Computed values

Formula & Symmetry & Functional & Remark & Result \\
\hline
trigonal LiPdIrF6 & P-31c & r2SCAN shifted to the HSE06 gap & - & calculated onset above band gap 0.03 eV; onset of direct absorption at 10 per μm 2.54 eV; direct absorption at 589 nm 0.00 per μm \\
cubic Fr2RbLuF6 & Fm-3m & r2SCAN & - & volume 22.3 Å³/atom \\
Hf2Si deposited on Si(111), with segregated Te & - & r2SCAN with HSE06 band edges & this method failed its lab check & electron barrier 0.28 eV; hole barrier 0.84 eV \\
tetragonal La3YAl4 & P4/mmm & r2SCAN & - & wavelength (dip in reflectance) 540 nm; reflectance (dip in reflectance) 58 % \\